Rb3La2InO6 in C2/m; DFT (r2SCAN); quadrupole coupling size (In) 70.7 MHz; highest NQR line (In) 11.8 MHz
V2CrNi6 in #12; DFT (r2SCAN); quadrupole coupling size (Cr) 13.4 MHz; highest NQR line (Cr) 6.71 MHz
La6Ge2SbTe3 in #12; r2SCAN+rVV10; quadrupole coupling size (Sb) 30.0 MHz; highest NQR line (Sb) 8.87 MHz
Tl2TcBr4Cl2 in #12; r2SCAN+rVV10; quadrupole coupling size (Cl) 25.9 MHz; highest NQR line (Cl) 13.0 MHz
Zn2BeCl6 in C2/c; r2SCAN+rVV10; quadrupole coupling size (Be) 0.030 MHz; highest NQR line (Be) 0.017 MHz
quadruple perovskite Cu3Mn4ThO12; r2SCAN+U; quadrupole coupling size (Mn) 7.00 MHz; highest NQR line (Mn) 2.10 MHz; field gradient Vzz (Th) 0.00 ×10²¹ V/m²; field gradient Vzz (O) -7.21 ×10²¹ V/m²; field gradient's asymmetry (O) 0.93; quadrupole coupling size (O) 4.46 MHz
Hf3Zr3GaBi2 in #189; DFT (r2SCAN); quadrupole coupling size (Zr) 4.09 MHz; highest NQR line (Zr) 1.20 MHz; field gradient Vzz (Ga) -7.49 ×10²¹ V/m²; field gradient's asymmetry (Ga) 0.00; quadrupole coupling size (Ga) 31.0 MHz; highest NQR line (Ga) 15.5 MHz
Cs2NaPuF6 in Fm-3m; r2SCAN+U; quadrupole coupling size (Na) 0.285 MHz; highest NQR line (Na) 0.142 MHz; field gradient Vzz (F) 1.51 ×10²¹ V/m²; field gradient's asymmetry (F) 0.05